Calculated properties

Crystal  Space group  Functional  Result
Cr2Ir  Cmcm, orthorhombic  r2SCAN+rVV10+SOC  unit cell volume 149.1 Å³; number of formula units Z 4
Ba3LaBi2O9  P-3m1, trigonal  r²SCAN  cell volume (Z = 1) 257.4 Å³
Ti14C13Bi  R3m, rhombohedral  GGA-PBEsol  conventional cell volume (hexagonal axes) 892.9 Å³; number of atoms in the cell 84
MgB2GeO6  R-3  BLYP  cell volume (hexagonal axes) 276.1 Å³; number of atoms in the cell 30; volume per atom 9.203 Å³
CeAl2  Fd-3m, cubic  rev-vdW-DF2  volume of the conventional unit cell 498.5 Å³; number of formula units Z 8
Na2HgTe2  P2_1/m, monoclinic  HSE  unit cell volume 286.8 Å³; number of formula units Z 2
Si5C3SnGe  Cm, monoclinic  SevenNet-l3i5 (machine-learned potential)  cell volume (Z = 2) 288.2 Å³
SrAgBi  I41md  r²SCAN  unit cell volume (Z = 4) 378.6 Å³; volume per atom 31.55 Å³
In4AsPBi2  I-4, tetragonal  rev-vdW-DF2  volume of the unit cell 525.6 Å³; number of atoms in the cell 16
TlCu2InCl6  R-3, rhombohedral  GGA-PBEsol  unit cell volume (hexagonal axes) 810.0 Å³; number of atoms in the cell 30
Li3NbS4  P-43m, cubic  r2SCAN+rVV10  unit cell volume (8 atoms) 215.3 Å³
cubic SiAs2  -  GGA-PBEsol  cell volume 219.3 Å³; number of formula units Z 4